Simulation summary

| crystal | symmetry | method | result |
|---|---|---|---|
| monoclinic Cu₂MgIn₂S₅ | Cm | r²SCAN shifted to the HSE06 gap | n (E ∥ b, λ = 589 nm) 2.59; refractive index n for 589 nm light polarised at 40° to the c axis 2.71; refractive index at 589 nm in a direction 24° from the a axis 2.77 |
| monoclinic K₃UV₂Se₆ | C2/m | r²SCAN+rVV10 shifted to the HSE06 gap | n (E ∥ b, λ = 589 nm) 1.05; index of refraction for a-polarized light (589 nm) 1.16; n(589 nm, E ⊥ ab) 2.35 |
| Ca3CuNi2(PO4)4 | C2/c | r²SCAN+U shifted to the HSE06 gap | 589 nm index of refraction with vibration direction approximately normal to (100) 1.66; n (E ∥ b, λ = 589 nm) 1.70; refractive index n for 589 nm light polarised at 6° to the c axis 1.70 |
| triclinic C₁₆H₄N₂S₂F₆ | P1̄ | r²SCAN+rVV10 shifted to the HSE06 gap | refractive index at 589 nm in a direction 28° from the a axis 1.55; refractive index for 589 nm light polarised at an angle of 28° to the b-axis 2.05; refractive index n for 589 nm light polarised at 23° to the c axis 2.87 |
| RbTl2SmBr6 | R3 | r²SCAN+rVV10 shifted to the HSE06 gap | ordinary refractive index at 589 nm 1.95; nc(589 nm) 1.91 |
| triclinic Li₂La₃CmSb₂O₁₂ | P1 | r²SCAN shifted to the HSE06 gap | refractive index n for 589 nm light polarised at 13° to the c axis 1.98; refractive index for 589 nm light polarised at an angle of 6° to the b-axis 2.00; refractive index at 589 nm in a direction 13° from the a axis 2.01 |
| rhombohedral RbUBr₆ | R3̄ | r²SCAN+rVV10 shifted to the HSE06 gap | ordinary refractive index at 589 nm 2.04; nc(589 nm) 2.07 |
| calcioaravaipaite (Ca₂PbAlF₉) | - | r²SCAN+rVV10 shifted to the HSE06 gap | refractive index for 589 nm light polarised at an angle of 45° to the b-axis 1.56; refractive index at 589 nm in a direction 46° from the a axis 1.57; refractive index n for 589 nm light polarised at 8° to the c axis 1.58 |
| rhombohedral CsTl₂GaF₆ | R3̄m | r²SCAN shifted to the HSE06 gap | ordinary refractive index at 589 nm 1.66; nc(589 nm) 1.65 |
| C10H8N6O4Tl2 | P21/c | r²SCAN+rVV10 shifted to the HSE06 gap | refractive index at 589 nm in a direction 33° from the a axis 1.71; refractive index n for 589 nm light polarised at 21° to the c axis 2.01; n (E ∥ b, λ = 589 nm) 2.04 |
| monoclinic MnCrF₅ | C2/c | r²SCAN+U shifted to the HSE06 gap | nc(589 nm) 1.53; n (E ∥ b, λ = 589 nm) 1.57; refractive index n at 589 nm for polarisation normal to (100) 1.65 |
| trigonal RbKHgF₆ | P3m1 | r²SCAN shifted to the HSE06 gap | ordinary refractive index at 589 nm 2.05; nc(589 nm) 1.79 |